First-principles data

CsCaYTe$_3$ in Cmcm; PBE; volume of the unit cell (Z = 4): 1012 Å³
Ba$_3$CoO$_4$ in R$\bar{3}$c; r²SCAN; volume of the unit cell (hexagonal axes, 48 atoms): 892.8 Å³
PdPt in C2/m; vdW-DF-C09; volume of the conventional unit cell (Z = 4): 117.9 Å³; volume per atom: 14.73 Å³
Ca$_3$La$_2$Mg$_4$ in P$\bar{3}$m1; r²SCAN; cell volume V: 295.4 Å³; number of atoms in the cell: 9; volume per atom: 32.82 Å³